DFT results

crystal; symmetry; system; functional; remark; result
Hf3S4Te2; C2/m, no. 12; -1% (100) biaxial strain; HSE06+D3(BJ); -; "DOS near E_F (about ±0.2 eV) 0.084 states/eV per atom; strain-induced change in total energy 1.267 meV/atom; mean in-plane normal stress in the tension-positive convention -0.798 GPa"
CdFeSnP3O12; R3c, no. 161; -; r2SCAN+U; -; "average Cd Bader charge 1.47 e; average Fe Bader charge 2.09 e; average Sn Bader charge 2.77 e; average P Bader charge 3.91 e; average O Bader charge -1.50 e"
(100)-oriented uranium diarsenide surface; P4/nmm, no. 129; top layer UAs2, then UAs2; DFT-r2SCAN; -; perpendicular relaxation of the outermost uranium atoms away from the slab's central plane -0.24 Å
intermetallic BaAg2Bi2; P-1, no. 2; point defect Zn(Ag) (6-fold site), 1/12 substitution; DFT-PBEsol; -; ΔE_sub -0.06 eV
diamond-cubic Ge; Fd-3m; C on Ge's site next to interstitial F; DFT-r2SCAN; -; (-/+) CTL above the VBM 0.04 eV
zeta-dimanganese nitride; -; dilute limit of Al doping; DFT-r2SCAN; it replaces Mn; "dissolution energy at saturation 1.87 eV; ΔV 0.1 Å³ per solute atom"
Rb2Pu3O8(SeO3)2; P-1; -; r2SCAN+U; -; "nearest-neighbour Se–O distance 1.69 Å; nearest-neighbour Pu–O distance 1.76 Å; nearest-neighbour Rb–O distance 2.88 Å"
intermetallic FeIrZn; Cmcm, no. 63; -; DFT-r2SCAN; -; volume 13.3 Å3/atom
Na3ClF2; P-3m1, no. 164; -; DFT-PBEsol; -; m_e* 0.52 m_e
Rb2BiPuO6 (rubidium bismuth plutonium oxide); Fm-3m, no. 225; -; DFT-r2SCAN; -; "nearest-neighbour Pu–O distance 2.02 Å; nearest-neighbour Bi–O distance 2.33 Å; nearest-neighbour Rb–O distance 3.07 Å"
Mo5Sb4 (molybdenum antimonide); I4/m, no. 87; -; DFT-r2SCAN; -; "color coordinate L* 75; a* coordinate in CIELAB color space -1; b* (CIELAB color) -3; C* (CIELAB color) 3"
bismuth selenoiodide; P21/m, no. 11; +0.5% (100) biaxial strain; rev-vdW-DF2; -; "hole effective mass (harmonic mean over directions) 0.869 m_e; strain-induced change in total energy 0.205 meV/atom; mean in-plane normal stress in the tension-positive convention 0.189 GPa"
SiC(100) [F-43m]/cubic SiC2N4(100) heterointerface; -; -; r2SCAN+rVV10 with HSE06 band edges; -; "VBO (film relative to the substrate) 1.49 eV; CBO (film relative to the substrate) -1.85 eV"
intermetallic Cu14ZnIn; P4/mmm, no. 123; point defect V(Cu)× (site 1 of 5), supercell of 32 atoms; DFT-r2SCAN; -; "average outward movement of the atoms coordinating the defect site -0.031 Å; largest host-atom relaxation distance 0.047 Å"
Mn23C6 (manganese carbide); Fm-3m, no. 225; -; DFT-r2SCAN; -; "V_zz at the C nucleus 0.65 ×10²¹ V/m²; (V_xx − V_yy)/V_zz at the C site 0.93"
Zr2SnN (zirconium tin nitride); R-3m, no. 166; -; DFT-r2SCAN; -; "N 2p orbital occupancy per atom 4.0; barycentre of the filled part of the N 2p band referenced to the Fermi energy -5.55 eV"
Ti4MoWC4 (titanium molybdenum tungsten carbide); Pm, no. 6; +1.5% equibiaxial strain in (001), other strain components zero; r2SCAN+rVV10; -; DOS near E_F (about ±0.2 eV) 0.303 states/eV per atom
ordered Si0.5Ge0.1Sn0.4; I-4m2, no. 119; point defect B(Si) (site 3 of 3), 1/15 substitution; DFT-HSE06; -; "calculated maximum bandgap in the neighbourhood of the Fermi energy 0.758 eV; calculated gap between the highest occupied and lowest unoccupied levels 0.000 eV"
ZnBeSe2; I-42d; -; DFT-r2SCAN; -; total (electronic + ionic) dielectric constant 8.7
CoHfF6 (cobalt hafnium fluoride); Fm-3m, no. 225; point defect Fe(Co), 1/4 substitution; DFT-PBEsol; -; ΔE_sub -0.85 eV
potassium monophosphide; P212121, no. 19; -; r2SCAN+rVV10; -; magnetic moment per atom 0.00 μB/atom
LiAgCaZrF8; C2; -; DFT-HSE06; -; formation energy -3.35 eV per atom
Ca2AlF8 (calcium aluminum fluoride); C2/m, no. 12; -; DFT-r2SCAN; -; magnetic moment per atom 0.09 μB/atom
RbKRhCl6 (rubidium potassium rhodium chloride); P312, no. 149; -; DFT-HSE06; -; calculated bandgap energy 1.50 eV
Be3MgGeN4; P3m1, no. 156; -; DD-r2SCANH with spin-orbit coupling; -; DD-r²SCANH direct–fundamental gap difference E_g,dir − E_g 0.00 eV
Cd2CoF6; P42/mnm; -; r2SCAN+U; -; formation energy -2.42 eV per atom
CeFeSi-type TiGdGe; -; -; DFT-r2SCAN; -; "volume scaling exponent of the magnetic moment 0.14; incompressibility K 86.2 GPa"
C11H12N2O3S; P-1, no. 2; -; DFT-HSE06; -; "calculated minimum vertical gap between the valence and conduction bands 3.99 eV; bandgap calculated with spin–orbit coupling (SOC) 3.96 eV"
Na2Sr(CO3)2; R-3; -; r2SCAN shifted to the HSE06 gap; -; "static refractive index n(0) 1.55; high-frequency dielectric constant 2.41; optical constant n at 589 nm 1.56; Δn(λ → ∞) 0.129; 589 nm birefringence 0.135; Abbe number (ν_d) 65"
HgLi2SiO4; I-42m, no. 121; -; DFT-HSE06; -; magnetic moment per atom 0.00 μB/atom
InGa5As4; R3m; -; r2SCAN+rVV10; -; "average In Bader charge 0.11 e; average Ga Bader charge 0.58 e; average As Bader charge -0.76 e"
Ba4HfS6 (barium hafnium sulfide); R-3c, no. 167; at a temperature of 300 K; r2SCAN+rVV10; -; "phonon frequency below which 50% of the heat is carried 33 cm-1; phonon frequency below which 90% of the heat is carried 94 cm-1"